Computed values

[r2SCAN meta-GGA] La6Au2S [P2_1/c, monoclinic]: distance to the convex hull = 55 meV/atom, cohesive energy per atom = 4.62 eV atom⁻¹, DOS at the Fermi level = 0.94 per eV per atom, unrenormalized Sommerfeld coefficient γ0 = 19.98 mJ/(mol K²), crystal density = 7.16 g/cc, formation enthalpy with spin-orbit coupling = -0.924 eV atom⁻¹
[r2SCAN meta-GGA] La2MgAl [Fm-3m]: distance to the convex hull = 24 meV/atom, cohesive energy per atom = 3.56 eV atom⁻¹, DOS at the Fermi level = 0.74 per eV per atom, unrenormalized Sommerfeld coefficient γ0 = 6.96 mJ/(mol K²), crystal density = 4.67 g/cc